Computed values

Crystal, Space group, Functional, Remark, Result
Er2Ge2O7, C2/m, r²SCAN, -, conventional cell volume 303.6 Å³; number of atoms in the cell 22
BaBi2O4, R-3m, r2SCAN+D4, -, "unit cell volume (hexagonal axes, Z = 3) 427.7 Å³; volume per atom 20.37 Å³"
Nb2IrS6, C2/m, r2SCAN+D3(BJ), -, unit cell volume (18 atoms) 348.3 Å³
InAl4NSb4, R3m, r²SCAN, -, cell volume V (hexagonal axes) 796.8 Å³; number of atoms in the cell 30
orthorhombic ordered HfZr₀.₅Ti₀.₅N, "Amm2, No. 38", PBEsol, -, unit-cell volume 173.8 Å³; number of atoms in the cell 12
tetragonal NaTlSe₂, "I4̄m2, No. 119", LDA, -, unit cell volume 192.1 Å³; number of atoms in the cell 8
hexagonal HfSi₂ (hafnium disilicide), "P6₄22, No. 181", PET-OMat-S (machine-learned potential), -, unit cell volume 146.7 Å³; number of formula units Z 3
cubic Ba₃TiO₅, "P4̄3m, No. 215", OFR2, -, unit cell volume (Z = 1) 172.1 Å³
orthorhombic In₅GaAs₄Sb₂, "C222, No. 21", PBEsol, -, conventional cell volume 701.4 Å³; number of formula units Z 2; volume per atom 29.23 Å³
tetragonal HfTiCrC, "P4mm, No. 99", r²SCAN, -, unit cell volume (8 atoms) 113.8 Å³
orthorhombic ordered Zr₀.₅Ti₁.₅VN₃, "Pmm2, No. 25", MACE-MPA-0 (machine-learned potential), -, volume of the unit cell (12 atoms) 117.4 Å³
rhombohedral Al₅As₄Sb, "R3m, No. 160", r²SCAN, -, unit cell volume (hexagonal axes) 723.8 Å³; number of formula units Z 3; volume per atom 24.13 Å³
hexagonal Y₃RhGa₃Si₂, "P6̄2m, No. 189", PBEsol, -, unit cell volume 167.2 Å³; number of atoms in the cell 9
tetragonal Ga₂AlBAs₄, "P4̄2m, No. 111", r²SCAN, -, unit cell volume (8 atoms) 162.4 Å³; volume per atom 20.31 Å³
monoclinic Sr₂CaWO₆, -, r2SCAN+U, -, unit cell volume (20 atoms) 277.4 Å³; volume per atom 13.87 Å³
orthorhombic H₂SO₄ (sulfuric acid), "P2₁2₁2₁, No. 19", SevenNet-l3i5+D3(BJ) (machine-learned potential), -, volume of the conventional unit cell (Z = 4) 295.7 Å³
SnSi5Ge6, Pmm2, GFN1-xTB (tight binding), -, conventional cell volume (12 atoms) 285.4 Å³
chalcopyrite CuGaSe2, I-42d, r2SCAN+rVV10, -, cell volume 344.3 Å³; number of atoms in the cell 16
monoclinic tungsten trioxide, "P2₁/c, No. 14", PET-OMAD-S (machine-learned potential), -, conventional cell volume (32 atoms) 439.9 Å³
orthorhombic Ta₂O₅ (tantalum pentoxide), "Pmm2, No. 25", SevenNet-0 (machine-learned potential), doubtful, unit cell volume 178.6 Å³; number of formula units Z 2; volume per atom 12.76 Å³
InSe, R3m, PBE+D3(BJ), -, "unit cell volume (hexagonal axes, Z = 6) 348.3 Å³"
PtCu4, I4/m, PET-OMat-S (machine-learned potential), -, cell volume (10 atoms) 126.8 Å³
trigonal Mn₂Co₃Si, "P3̄m1, No. 164", r²SCAN, -, conventional cell volume 66.42 Å³; number of atoms in the cell 6; volume per atom 11.07 Å³
tetragonal Mg₃ZnO₄, "P4/mmm, No. 123", PET-MAD-S 1.6 (machine-learned potential), -, cell volume 75.14 Å³; number of formula units Z 1